Computed values

r2SCAN+rVV10 gives BaO<sub>4</sub> in P2/m a unit cell volume (5 atoms) of 75.15 Å³ and a volume per atom of 15.03 Å³. DFT-HSE06 predicts that Cs4RbKBi2 in P-6m2 has a unit cell volume of 440.0 Å³ and a number of formula units Z of 1. DFT-r2SCAN predicts that Ba2PdGa3Sn4 in P-4m2 has a unit cell volume of 263.9 Å³ and a number of formula units Z of 1. r2SCAN+rVV10 predicts that AlIrBr<sub>2</sub>Cl<sub>4</sub> in C2/c has a unit cell volume (32 atoms) of 756.8 Å³. DFT-r2SCAN predicts that Li<sub>5</sub>Cr<sub>2</sub>H<sub>13</sub> in P1 has a unit cell volume of 160.6 Å³, a number of formula units Z of 1 and a volume per atom of 8.030 Å³. DFT-PBE gives YNiGe3 in Cmmm a unit cell volume (Z = 4) of 366.2 Å³ and a volume per atom of 18.31 Å³. DFT-r2SCAN gives Cs<sub>2</sub>CuMnCl<sub>6</sub> in I4/mmm a unit cell volume of 516.6 Å³, a number of formula units Z of 2 and a volume per atom of 25.83 Å³. r2SCAN+rVV10 predicts that BiScIrO6 in P312 has a unit cell volume of 460.8 Å³, a number of atoms in the cell of 36 and a volume per atom of 12.80 Å³. PBE+D3(BJ) gives Mo2S3Se in Cm a unit cell volume of 213.4 Å³ and a number of formula units Z of 2. r2SCAN+rVV10 predicts that niobium tetrafluoride in I4/mmm has a unit cell volume of 129.0 Å³ and a number of atoms in the cell of 10. r2SCAN-L predicts that AlB2-type tantalum diboride has a unit cell volume (3 atoms) of 27.57 Å³. DFT-PBEsol gives Ta5Nb6Pd in Immm a unit cell volume (24 atoms) of 415.4 Å³.